Simulation summary

Crystal	Space group	Theory	Result
Au$_{11}$In$_9$	C2/m, #12	r2SCAN	average Bader charge of Au -0.61 e; average Bader charge of In 0.75 e
Rb$_2$Ca$_2$NpO$_6$	C2/m, #12	r²SCAN+U	average Bader charge of Rb 0.85 e; average Bader charge of Ca 1.57 e; average Bader charge of Np 2.74 e; average Bader charge of O -1.26 e
Li$_3$SmBi$_2$	P-3m1, #164	r2SCAN	average Bader charge of Li 0.86 e; average Bader charge of Sm 1.58 e; average Bader charge of Bi -2.08 e
C16H11N4O3Re	P-1	r²SCAN+rVV10	average Bader charge of Re 1.60 e; average Bader charge of C 0.39 e; average Bader charge of O -1.22 e; average Bader charge of N -1.32 e; average Bader charge of H 0.10 e
PuRu$_2$SiC	Cmcm, #63	r2SCAN	average Bader charge of Pu 1.62 e; average Bader charge of Ru -0.36 e; average Bader charge of Si 0.21 e; average Bader charge of C -1.11 e
AgSnSeS	P4mm, #99	r²SCAN+rVV10	average Bader charge of Ag 0.47 e; average Bader charge of Sn 1.10 e; average Bader charge of Se -0.73 e; average Bader charge of S -0.84 e
CH3NdO7S	P41	r²SCAN+rVV10	average Bader charge of Nd 2.39 e; average Bader charge of H 0.46 e; average Bader charge of C 1.69 e; average Bader charge of S 4.12 e; average Bader charge of O -1.37 e
AcH$_2$F$_6$	C2/m, #12	r2SCAN	average Bader charge of Ac 2.55 e; average Bader charge of H 0.75 e; average Bader charge of F -0.68 e
Bi$_2$Cu(SeO$_3$)$_4$	P2$_1$/c, #14	r²SCAN+U	average Bader charge of Bi 2.12 e; average Bader charge of Cu 1.24 e; average Bader charge of Se 2.07 e; average Bader charge of O -1.15 e
hexavanadium tridecaoxide (V$_6$O$_{13}$)	C2/m, #12	r²SCAN+U	average Bader charge of V 2.27 e; average Bader charge of O -1.05 e
KTaB$_2$O$_6$	Pmn2$_1$, #31	r2SCAN	average Bader charge of K 0.91 e; average Bader charge of Ta 3.10 e; average Bader charge of B 2.43 e; average Bader charge of O -1.48 e
MnHf$_5$N$_6$	C2/m, #12	r2SCAN	average Bader charge of Mn 1.26 e; average Bader charge of Hf 2.11 e; average Bader charge of N -1.97 e
YCu$_4$Au$_8$	I4/mmm, #139	r2SCAN	average Bader charge of Y 1.95 e; average Bader charge of Cu 0.29 e; average Bader charge of Au -0.39 e
Ti$_2$V$_2$Ga	C2/m, #12	r2SCAN	average Bader charge of Ti 0.84 e; average Bader charge of V -0.23 e; average Bader charge of Ga -1.20 e
YSnF7	P21/c	r2SCAN	average Bader charge of Y 2.46 e; average Bader charge of Sn 2.89 e; average Bader charge of F -0.76 e
TiVRu	Cmcm	r2SCAN	average Bader charge of Ti 1.16 e; average Bader charge of V 0.32 e; average Bader charge of Ru -1.48 e
CoPt	P4/nmm, #129	r2SCAN	average Bader charge of Co 0.31 e; average Bader charge of Pt -0.31 e
Ca2RhSnGe	C2/m	r2SCAN	average Bader charge of Ca 1.37 e; average Bader charge of Rh -1.26 e; average Bader charge of Sn -0.20 e; average Bader charge of Ge -1.28 e
HfAl$_2$	I4$_1$/amd, #141	r2SCAN	average Bader charge of Hf 0.75 e; average Bader charge of Al -0.37 e
La$_3$TeI$_7$	P3m1, #156	r²SCAN+rVV10	average Bader charge of La 1.84 e; average Bader charge of Te -1.05 e; average Bader charge of I -0.64 e
Y4Mo2Ga3C3	C2/c	r2SCAN	average Bader charge of Y 1.67 e; average Bader charge of Mo 0.85 e; average Bader charge of Ga -0.96 e; average Bader charge of C -1.83 e
Ba$_3$U$_2$SnS$_9$	P-3m1, #164	r²SCAN+rVV10	average Bader charge of Ba 1.60 e; average Bader charge of U 2.08 e; average Bader charge of Sn 1.48 e; average Bader charge of S -1.16 e
Cs$_2$KTlSb$_2$	Ibam, #72	r²SCAN+rVV10	average Bader charge of Cs 0.70 e; average Bader charge of K 0.72 e; average Bader charge of Tl 0.06 e; average Bader charge of Sb -1.09 e
Ag$_3$Sn	Pm-3m, #221	r2SCAN	average Bader charge of Ag -0.08 e; average Bader charge of Sn 0.25 e
TiNbCo	Cmcm, #63	r2SCAN	average Bader charge of Ti 1.12 e; average Bader charge of Nb -0.02 e; average Bader charge of Co -1.10 e
LaCuSnSe3	Cmcm	r²SCAN+rVV10	average Bader charge of La 1.78 e; average Bader charge of Cu 0.28 e; average Bader charge of Sn 1.02 e; average Bader charge of Se -1.03 e
Hf4Cu2In5	P2/m	r2SCAN	average Bader charge of Hf 1.21 e; average Bader charge of Cu -1.10 e; average Bader charge of In -0.53 e
Ra$_3$P$_6$O$_6$N$_8$	P-3, #147	r2SCAN	average Bader charge of Ra 1.70 e; average Bader charge of P 3.69 e; average Bader charge of O -1.59 e; average Bader charge of N -2.21 e
Sc3AgAl3Si2	P-62m	r2SCAN	average Bader charge of Sc 1.48 e; average Bader charge of Ag -2.63 e; average Bader charge of Al 1.11 e; average Bader charge of Si -2.57 e
Sr$_3$InN	Pm-3m, #221	r²SCAN+rVV10	average Bader charge of Sr 1.31 e; average Bader charge of In -1.90 e; average Bader charge of N -2.02 e
Sr2Au2Al	C2/c	r2SCAN	average Bader charge of Sr 1.34 e; average Bader charge of Au -1.72 e; average Bader charge of Al 0.76 e
V$_2$SiO$_4$	Fd-3m, #227	r²SCAN+U	average Bader charge of V 1.50 e; average Bader charge of Si 3.30 e; average Bader charge of O -1.58 e